First-principles data

Formula  Space group  Method  Remark  Result
VZn7  #225  DFT-LDA  -  cell volume V (Z = 4) 411.8 Å³
Na2SrBi2O5  P1  r2SCAN+rVV10  -  volume of the conventional unit cell 162.9 Å³; number of formula units Z 1
RuVO3  #161  DFT (PBE)  -  volume of the unit cell (hexagonal axes) 303.8 Å³; number of formula units Z 6
Ag2ZnSiS2Se2  #5  PET-MAD-S 1.6 (machine-learned potential)  -  cell volume (Z = 2) 356.5 Å³; volume per atom 22.28 Å³
Al6N5P  #8  DFT (PBEsol)  -  cell volume 282.2 Å³; number of formula units Z 2
Au2InSn  #123  PET-OMat-S (machine-learned potential)  doubtful: it relaxed to a cell whose proportions differ from the given one's by over 8%  volume of the conventional unit cell 88.75 Å³; number of formula units Z 1
Co2Ag  #139  EAM (force field)  -  cell volume (6 atoms) 79.98 Å³
LaAu2Sn  #194  r2SCAN meta-GGA  -  unit cell volume 193.3 Å³; number of formula units Z 2
VMoCr2  #216  r2SCAN meta-GGA  -  unit cell volume (Z = 4) 216.8 Å³
MnGe3SSe3  #6  rev-vdW-DF2  -  unit cell volume 171.3 Å³; number of atoms in the cell 8; volume per atom 21.42 Å³
AlIr2O6  Pbcn  r2SCAN meta-GGA  -  volume of the unit cell (36 atoms) 359.3 Å³
CsTi5O8  #1  r2SCAN meta-GGA  -  conventional cell volume 730.2 Å³; number of atoms in the cell 56; volume per atom 13.04 Å³
Ti2PdN  P63/mmc  PET-MAD-S 1.6 (machine-learned potential)  -  unit cell volume (8 atoms) 101.1 Å³
Tl3BBr6  Cmc21  r2SCAN+rVV10  -  unit cell volume 1351 Å³; number of atoms in the cell 40; volume per atom 33.77 Å³
C30H20OTe  #2  rVV10  -  unit cell volume (Z = 2) 1050 Å³
lead(II) fluoride (PbF2)  #129  HSE06 hybrid DFT  -  unit cell volume (Z = 2) 95.58 Å³; volume per atom 15.93 Å³